Simulation summary

SrVO2(PO4) in #14, (001) surface, terminated by O over Sr; DFT (r2SCAN); occupied surface-state energy referenced to the valence band top: 0.18 eV; mean tensile surface stress (τ11 + τ22)/2: 0.8 N/m